Computed values

* Ag2HgGeSeS3 (Cm): HSE06 with spin–orbit coupling undoped conductivity over relaxation time (600 K) 0.00024 ×10¹⁸ per Ω m s, undoped conductivity over relaxation time (900 K) 0.014 ×10¹⁸ per Ω m s
* Al4GaN2P3 (I-4m2), -3.6% biaxial strain in the (001) plane: PBEsol energy relative to the unstrained cell 20.68 meV/atom, mean in-plane stress, positive in tension -6.061 GPa